Simulation summary

CsCoSe<sub>2</sub>O<sub>8</sub> (P-1)
functional: r2SCAN+U
magnetic moment: 4.00 μB/formula unit

AlFe<sub>2</sub>TiO<sub>6</sub> (P4/mmm)
functional: r2SCAN+SOC
remark: another spin order may be lower
magnetic moment: 7.74 μB/formula unit

CrSrRbO<sub>4</sub> (P2<sub>1</sub>/m)
functional: r2SCAN+U
magnetic moment: 1.00 μB/formula unit

SnGeO3 (P-31c)
functional: HSE06+D3
magnetic moment: 0.00 μB/formula unit

AgNiCa<sub>2</sub> (C2/m)
functional: r2SCAN meta-GGA
remark: the magnetic order is undecided
magnetic moment: 0.09 μB/formula unit

FeV<sub>2</sub>Na<sub>3</sub>O<sub>6</sub> (C2/m)
functional: PBE+U
magnetic moment: 0.00 μB/formula unit

NiY<sub>6</sub>Te<sub>2</sub> (P-62m)
functional: GGA-PBE
magnetic moment: 1.12 μB/formula unit

Sm3NiSi2 (Pnma)
functional: r2SCAN meta-GGA
remark: 4f moments left out; the magnetic order is undecided
magnetic moment: 0.95 μB/formula unit

SnAgU (P6<sub>3</sub>/mmc)
functional: HSE06 hybrid DFT
remark: another spin order may be lower
magnetic moment: 2.88 μB/formula unit

TcLiNa<sub>3</sub>O<sub>5</sub> (P-1)
functional: r2SCAN meta-GGA
magnetic moment: 0.00 μB/formula unit

VB<sub>2</sub>F<sub>8</sub> (C2/c)
functional: r2SCAN+U
magnetic moment: 3.00 μB/formula unit

FeLaGe<sub>3</sub> (I4mm)
functional: r2SCAN meta-GGA
magnetic moment: 1.16 μB/formula unit

TiSrSiO<sub>5</sub> (P2<sub>1</sub>/c)
functional: HSE06 hybrid DFT
magnetic moment: 0.00 μB/formula unit

Zn<sub>8</sub>Rh<sub>9</sub>Y<sub>2</sub> (R-3m)
functional: r2SCAN meta-GGA
magnetic moment: 0.00 μB/formula unit

B2 FeCo (Pm-3m)
functional: HSE06 hybrid DFT
magnetic moment: 5.0 μB/formula unit

Mo<sub>2</sub>W<sub>3</sub>Cl<sub>15</sub> (C2/m)
functional: r2SCAN+U+rVV10
magnetic moment: 0.00 μB/formula unit

TiZr<sub>2</sub>Ca<sub>3</sub>O<sub>9</sub> (P2<sub>1</sub>/c)
functional: r2SCAN meta-GGA
magnetic moment: 0.00 μB/formula unit

GdCu2O4 (C2/c)
functional: r2SCAN meta-GGA
magnetic moment: 0.00 μB/formula unit

Sn<sub>4</sub>SeBr<sub>6</sub> (Cm)
functional: r2SCAN+rVV10
magnetic moment: 0.00 μB/formula unit

Pb<sub>3</sub>Sr<sub>2</sub>O<sub>8</sub> (P6<sub>3</sub>mc)
functional: r2SCAN meta-GGA
magnetic moment: 0.00 μB/formula unit

Al<sub>4</sub>Hg (P2<sub>1</sub>/m)
functional: r2SCAN meta-GGA
magnetic moment: 0.00 μB/formula unit

Cu<sub>4</sub>NdSr (C2/m)
functional: r2SCAN meta-GGA
remark: 4f moments left out
magnetic moment: 0.00 μB/formula unit

Zn2Pt2O7 (Fd-3m)
functional: r2SCAN meta-GGA
magnetic moment: 1.77 μB/formula unit

In<sub>2</sub>Mn<sub>3</sub>Si (Cmmm)
functional: r2SCAN+rVV10
remark: doubtful: the cells may differ in a second way, such as a distortion that only some of them made, so their differences needn't come from the stated change; another spin order may be lower
magnetic moment: 9.03 μB/formula unit

Ni<sub>3</sub>K<sub>2</sub>Cs<sub>2</sub>F<sub>10</sub> (I4/mmm)
functional: r2SCAN+U
magnetic moment: 0.00 μB/formula unit

Cr4OS3I4 (Pmm2)
functional: r2SCAN meta-GGA
remark: another spin order may be lower
magnetic moment: 12.0 μB/formula unit

SnI2 (Pmmn)
functional: rev-vdW-DF2
magnetic moment: 0.00 μB/formula unit

TiRuO4 (Cmmm)
functional: r2SCAN meta-GGA
magnetic moment: 0.00 μB/formula unit

IrVSe<sub>4</sub> (C2/m)
functional: rev-vdW-DF2
remark: another spin order may be lower
magnetic moment: 0.91 μB/formula unit

MnSrSO<sub>6</sub> (P312)
functional: ωB97X
magnetic moment: 3.00 μB/formula unit

Cr3WN4 (P-6m2)
functional: r2SCAN meta-GGA
magnetic moment: 0.00 μB/formula unit

AlAu<sub>2</sub>Sc (Cmcm)
functional: r2SCAN meta-GGA
magnetic moment: 0.00 μB/formula unit